DFT results

compound, space group, functional, result
LaAlGe, I41md, r2SCAN, unit cell volume (Z = 4) 283.1 Å³
LiAgAl2Te3Se, Cm, PBEsol, unit cell volume 443.4 Å³; number of atoms in the cell 16
Ru2Si3Ge, Pn-3m, MACE-MPA-0 (machine-learned potential), unit cell volume 189.2 Å³; number of formula units Z 2; volume per atom 15.77 Å³
Sr2AgGe, Fm-3m, r2SCAN, unit cell volume 456.3 Å³; number of atoms in the cell 16
Pb4SSe2Te, C2/m, r2SCAN, volume of the conventional unit cell (16 atoms) 479.9 Å³
copper manganese chromium oxide (CuMnCr2O6), R3, r²SCAN+U, "unit-cell volume (hexagonal axes, Z = 3) 290.1 Å³"
rubidium beryllium phosphide (Rb4BeP2), R-3m, LDA, volume of the conventional unit cell (hexagonal axes) 694.6 Å³; number of formula units Z 3
Ga2SSe2, Imm2, r2SCAN, unit cell volume 242.6 Å³; number of formula units Z 2
ZrSn3S4Se4, P3m1, PBE+D3(BJ), volume of the unit cell (12 atoms) 285.2 Å³
PtGeTe, Pmn21, WC, cell volume V (Z = 2) 127.8 Å³
Au3VSSe3, R3m, PBEsol, unit cell volume (hexagonal axes) 614.2 Å³; number of formula units Z 3
intermetallic CdMgPt2Al, I-4m2, HSE06, cell volume V 180.5 Å³; number of formula units Z 2; volume per atom 18.05 Å³
Nb6RhIn, Pm-3, r2SCAN, unit-cell volume 142.4 Å³; number of atoms in the cell 8; volume per atom 17.80 Å³
strontium tin sulfide (SrSnS2), P21/c, r²SCAN+rVV10, volume of the unit cell (16 atoms) 415.2 Å³; volume per atom 25.95 Å³
CoTiW2S6, Cmcm, r²SCAN+rVV10, volume of the conventional unit cell 1961 Å³; number of formula units Z 12
ordered InP0.5As0.5, P3m1, PBEsol, volume of the unit cell 348.9 Å³; number of atoms in the cell 16
BaHfAs2O8, C2/m, PBEsol, cell volume V (24 atoms) 378.9 Å³
intermetallic Mg5Ir4Sn, C2/m, r2SCAN, conventional cell volume 317.2 Å³; number of atoms in the cell 20
lanthanum molybdenum tungsten nitride (La3MoW2N6), C2/m, PET-OMAD-S (machine-learned potential), unit cell volume (24 atoms) 343.7 Å³
B7N2P2As3, Cm, r2SCAN, cell volume V 300.3 Å³; number of atoms in the cell 28; volume per atom 10.72 Å³
lithium tantalum oxide (Li5TaO5), C2/m, PET-OMAD-S+D3(BJ) (machine-learned potential), cell volume V 205.5 Å³; number of formula units Z 2
HfZrRu2Sn2, P-4m2, HSE06, cell volume 125.8 Å³; number of formula units Z 1
tantalum chromium boride (TaCrB2), Cmcm, r2SCAN, unit cell volume 157.4 Å³; number of atoms in the cell 16
tetradymite (Bi2Te2S), -, LDA, unit cell volume (hexagonal axes) 452.4 Å³; number of atoms in the cell 15
rutile (titanium dioxide), -, B3LYP, unit cell volume (6 atoms) 63.24 Å³
barium copper carbide (BaCuC), C2/m, r2SCAN, cell volume V (12 atoms) 283.9 Å³
intermetallic Ag5Cu3, Amm2, PET-OMat-S (machine-learned potential), unit cell volume 249.5 Å³; number of formula units Z 2
intermetallic TiVHg, I4mm, PET-OMat-S (machine-learned potential), conventional cell volume 103.1 Å³; number of atoms in the cell 6
NaPdPCl6, P-1, r²SCAN+rVV10, unit-cell volume (18 atoms) 491.2 Å³
intermetallic Pd2Ga2Al, P-3m1, optPBE-vdW, cell volume V (5 atoms) 83.75 Å³
lead cadmium selenide (Pb4CdSe5), I4/m, BEEF-vdW, unit cell volume (Z = 2) 593.5 Å³; volume per atom 29.67 Å³
intermetallic Li2AgSn, F-43m, PET-OMAD-S (machine-learned potential), unit cell volume (Z = 4) 272.0 Å³; volume per atom 17.00 Å³